First-principles data

Na2NiF4 in Pbam
functional: DFT (r2SCAN)
volume of the unit cell: 163.9 Å³
number of formula units Z: 2

WAs2 in C2/m
functional: PET-MAD-S 1.6 (machine-learned potential)
volume of the unit cell (Z = 4): 205.7 Å³

MgBe2ZnS4 in P-42m
functional: DFT (PBEsol)
volume of the unit cell: 138.4 Å³
number of atoms in the cell: 8
volume per atom: 17.30 Å³

NaLaMgWO6 in Pc
functional: DFT (r2SCAN)
volume of the unit cell (20 atoms): 239.2 Å³

Zr4Co3Ni2Al3 in Amm2
functional: r2SCAN+rVV10
volume of the unit cell: 352.8 Å³
number of atoms in the cell: 24

CuZnO2 in P3m1
functional: DFT (PBE)
volume of the unit cell: 48.42 Å³
number of formula units Z: 1
volume per atom: 12.10 Å³

PbCdSeTe in R3m
functional: revTPSS
volume of the unit cell (hexagonal axes): 338.3 Å³
number of atoms in the cell: 12

Ag6SeSCl2 in P1
functional: DFT (r2SCAN)
volume of the unit cell (10 atoms): 215.4 Å³

AgInSeSO8 in Cm
functional: GAM
volume of the unit cell (Z = 2): 362.6 Å³

LiRuCuSi in P4/nmm
functional: DFT (PBEsol)
volume of the unit cell (Z = 2): 94.64 Å³
volume per atom: 11.83 Å³

AgCu6In5 in P3m1
functional: MACE-MPA-0 (machine-learned potential)
volume of the unit cell (12 atoms): 221.5 Å³
volume per atom: 18.46 Å³

MgCu2SiS2TeSe in P1
functional: DFT (r2SCAN)
volume of the unit cell: 171.7 Å³
number of formula units Z: 1
volume per atom: 21.46 Å³

CdMg2O3 in Cmc21
functional: DFT (PBEsol)
volume of the unit cell: 312.3 Å³
number of formula units Z: 4

LiFe3O6 in R3
functional: r2SCAN+U
volume of the unit cell (hexagonal axes): 290.7 Å³
number of formula units Z: 3

strontium lanthanum gallate in I4mm
functional: DFT (PBE)
volume of the unit cell (14 atoms): 193.5 Å³

MgInAlO4 in P4122
functional: DFT (r2SCAN)
volume of the unit cell (28 atoms): 303.5 Å³

Sc3BrCl2I6 in Cm
functional: HSE06+D3(BJ)
volume of the unit cell: 944.9 Å³
number of atoms in the cell: 24
volume per atom: 39.37 Å³

Hg2AsI in P3m1
functional: PET-MAD-S 1.6 (machine-learned potential)
volume of the unit cell: 137.0 Å³
number of formula units Z: 1
volume per atom: 34.26 Å³

CsAgBr3 in I4/mmm
functional: DFT (r2SCAN)
volume of the unit cell (Z = 4): 648.4 Å³

Hg2TeS in R-3m
functional: PET-MAD-S 1.6 (machine-learned potential)
volume of the unit cell (hexagonal axes): 296.9 Å³
number of formula units Z: 3

Y4Te3Se4 in C2/m
functional: DFT (PBEsol)
volume of the unit cell (22 atoms): 632.0 Å³

In2Ga2Se3Te in Pm
functional: HSE06+D3(BJ)
volume of the unit cell: 216.5 Å³
number of formula units Z: 1

half-Heusler ScPdSb
functional: DFT (r2SCAN)
volume of the unit cell (12 atoms): 255.8 Å³

Na5Cl3Br2 in Immm
functional: optB88-vdW
volume of the unit cell: 483.5 Å³
number of atoms in the cell: 20
volume per atom: 24.18 Å³